DFT results

| Compound | Space group | Functional | Remark | Result |
|---|---|---|---|---|
| InZn3La | I4mm, #107 | optB88-vdW | - | volume of the conventional unit cell (10 atoms) 213.2 Å³; volume per atom 21.32 Å³ |
| SbSe | Cmce, #64 | r2SCAN+D4 | - | cell volume V (Z = 16) 898.2 Å³; volume per atom 28.07 Å³ |
| TlMgCsF4 | I4mm, #107 | WC | - | cell volume 245.5 Å³; number of formula units Z 2; volume per atom 17.53 Å³ |
| VNb4O5 | R-3m, #166 | r2SCAN+U | - | volume of the unit cell (hexagonal axes, 90 atoms) 1105 Å³ |
| wurtzite boron phosphide | - | GGA-PBEsol | - | unit cell volume 46.17 Å³; number of formula units Z 2; volume per atom 11.54 Å³ |
| W2S3Se | P21/m, #11 | PBE+D3(BJ) | - | volume of the conventional unit cell (12 atoms) 216.5 Å³; volume per atom 18.05 Å³ |
| LiBi | P4/mmm | GGA-PBEsol | - | unit cell volume (Z = 1) 46.22 Å³ |
| Sn7Zr24TeO64 | P-43m, #215 | r²SCAN | - | conventional cell volume 1082 Å³; number of atoms in the cell 96 |
| AlNi8 | I4/mmm, #139 | GGA-PBEsol | - | cell volume V (18 atoms) 190.6 Å³ |
| Ti2Co3YN4 | C2/m, #12 | r²SCAN | - | unit cell volume 1771 Å³; number of formula units Z 16 |
| Hf2MoTiO8 | P-4m2 | GGA-PBEsol | - | cell volume 122.6 Å³; number of formula units Z 1; volume per atom 10.21 Å³ |
| manganese tetrafluoride (MnF4) | I41/a, #88 | r2SCAN+U | - | volume of the conventional unit cell (Z = 16) 964.0 Å³; volume per atom 12.05 Å³ |
| Mo2W2Te5SSe2 | Pm, #6 | rVV10 | doubtful: it relaxed to a cell whose proportions differ from the given one's by over 8% | unit cell volume 291.6 Å³; number of atoms in the cell 12; volume per atom 24.30 Å³ |
| NiAs-type niobium monosulfide | P63/mmc, #194 | AM05+SOC | - | cell volume V 60.91 Å³; number of formula units Z 2; volume per atom 15.23 Å³ |
| CeZrAs4 | P21/m | r²SCAN | - | cell volume 251.8 Å³; number of formula units Z 2 |
| Ruddlesden–Popper Ir2Sr3O7 | Ccce, #68 | r²SCAN | - | cell volume V 634.6 Å³; number of atoms in the cell 48 |
| Cu3Ta2 | P4/nmm, #129 | LDA | - | unit-cell volume (Z = 2) 135.5 Å³ |
| Mn2GdSb2 | P-3m1, #164 | MACE-MPA-0 (machine-learned potential) | - | unit-cell volume 122.3 Å³; number of atoms in the cell 5; volume per atom 24.46 Å³ |
| SnZr3O8 | P2, #3 | r²SCAN | - | volume of the conventional unit cell (Z = 1) 147.6 Å³ |
| B2 CoFe | Pm-3m | GGA-PBEsol | - | volume of the conventional unit cell (2 atoms) 21.93 Å³ |
| BaCa2NSb | P4/mmm | MACE-MPA-0+D3(BJ) (machine-learned potential) | - | unit-cell volume (Z = 1) 129.0 Å³; volume per atom 25.80 Å³ |
| CuTa2 | P4/mmm, #123 | revPBE | - | cell volume 54.96 Å³; number of atoms in the cell 3 |
| MgHgTe2 | R3m, #160 | r²SCAN | - | unit-cell volume (hexagonal axes) 415.4 Å³; number of atoms in the cell 12 |
| WYN3 | Cmcm, #63 | r²SCAN | - | conventional cell volume (20 atoms) 272.6 Å³ |